GFN1-xTB (tight binding) gives TiSSe in P-3m1, #164 (remark: doubtful: it relaxed to a cell whose proportions differ from the given one's by over 8%) a unit cell volume of 109.3 Å³ and a number of atoms in the cell of 6. PBE+U gives Sr₄V₆WO₁₆ in I-43m, #217 a unit cell volume of 1056 Å³, a number of formula units Z of 2 and a volume per atom of 19.56 Å³. r²SCAN predicts that Ba3Pd2 in C2/m has a unit cell volume (Z = 4) of 757.8 Å³ and a volume per atom of 37.89 Å³. GGA-PBEsol predicts that KScS2 in R-3m has a unit cell volume (hexagonal axes, Z = 3) of 267.9 Å³ and a volume per atom of 22.32 Å³. r²SCAN gives Nb₄W₂Si₃Ge in Amm2, #38 a unit cell volume of 309.9 Å³ and a number of atoms in the cell of 20. r²SCAN predicts that NaAu3ZrSe4 in P-43m has a unit cell volume (9 atoms) of 242.0 Å³. PET-OMAD-S (machine-learned potential) predicts that Au₂Nb₃S₆Te in P-62m, #189 has a unit cell volume of 223.6 Å³ and a number of formula units Z of 1. r²SCAN predicts that matlockite-type BaFCl in P4/nmm, #129 has a unit cell volume of 140.5 Å³ and a number of atoms in the cell of 6. GGA-PBE gives ScB₅N₆ in P3m1, #156 a unit cell volume (Z = 1) of 84.99 Å³. GGA-PBE gives Y₃Fe₈Ga₃Sn in P6₃mc, #186 a unit cell volume (Z = 2) of 484.8 Å³. PET-OMat-S (machine-learned potential) predicts that In₂Ga₂AlAs₅ in R3m, #160 has a unit cell volume (hexagonal axes, 30 atoms) of 781.9 Å³ and a volume per atom of 26.06 Å³. GGA-PBEsol gives Al₃BN₂P₂ in Pm, #6 a unit cell volume of 104.7 Å³, a number of formula units Z of 1 and a volume per atom of 13.09 Å³. r2SCAN+D3(BJ) predicts that CuSnO2 in P4mm has a unit cell volume (4 atoms) of 63.58 Å³. PET-OMat-S (machine-learned potential) gives In₄Al₂P₃As₃ in Cm, #8 a unit cell volume of 622.1 Å³ and a number of atoms in the cell of 24. r²SCAN predicts that YNb2O5N in P1 has a unit cell volume (36 atoms) of 441.4 Å³ and a volume per atom of 12.26 Å³. r²SCAN predicts that rock-salt ScBi in Fm-3m, #225 has a unit cell volume of 217.2 Å³ and a number of formula units Z of 4.